crystal  symmetry  method  result  experimental value
VHf3S7Se  No. 156  PBEsol+DMFT  electronic heat capacity coefficient γ 57.50 mJ/(mol K²)  -
Mn2Pd3Pt3  Pmmm  r2SCAN meta-GGA  energy above hull 0.0 meV/atom; cohesive energy 4.92 eV/atom; states at Fermi level 0.84 per eV per atom; unenhanced Sommerfeld coefficient 15.84 mJ/(mol K²); density 14.16 g/cm³; formation energy with spin-orbit coupling -0.430 eV/atom  -
EuAuIn4  Cmcm  r2SCAN meta-GGA  energy above hull 0.0 meV/atom; cohesive energy 3.02 eV/atom; states at Fermi level 0.33 per eV per atom; unenhanced Sommerfeld coefficient 4.68 mJ/(mol K²); density 8.98 g/cm³; formation energy with spin-orbit coupling -0.495 eV/atom  -
Ga5Al2  No. 127  r2SCAN meta-GGA  energy above hull 94 meV/atom; cohesive energy 2.96 eV/atom; states at Fermi level 0.34 per eV per atom; unenhanced Sommerfeld coefficient 5.60 mJ/(mol K²); density 5.49 g/cm³  -
monoclinic Co4Al13  No. 12  r2SCAN meta-GGA  energy above hull 5 meV/atom; cohesive energy 4.20 eV/atom; states at Fermi level 0.31 per eV per atom; unenhanced Sommerfeld coefficient 12.2 mJ/(mol K²); density 4.09 g/cm³  Co4Al13 (orthorhombic, Pmn21): density 3.962 g/cm³ (single crystal)
FeCo6  No. 148  r2SCAN, harmonic  ratio of the lowest phonon gap's upper edge to its lower (1 if there is no gap) by r2SCAN 1; zero-point energy by r2SCAN 38.3 meV per atom; vibrational entropy at 298 K by r2SCAN 191.8 J/(mol K); harmonic heat capacity per volume at 298 K by r2SCAN 3.471 MJ/(m³·K)  -
CoAuTe2  No. 166  r2SCAN meta-GGA  energy above hull 69 meV/atom; cohesive energy 3.24 eV/atom; states at Fermi level 0.27 per eV per atom; unenhanced Sommerfeld coefficient 2.52 mJ/(mol K²); density 8.66 g/cm³; formation energy with spin-orbit coupling -0.045 eV/atom  -
Sr2Mg5Au3  Cmc21  r2SCAN meta-GGA  energy above hull 55 meV/atom; cohesive energy 2.75 eV/atom; states at Fermi level 0.52 per eV per atom; unenhanced Sommerfeld coefficient 12.1 mJ/(mol K²); density 6.12 g/cm³; formation energy with spin-orbit coupling -0.525 eV/atom  -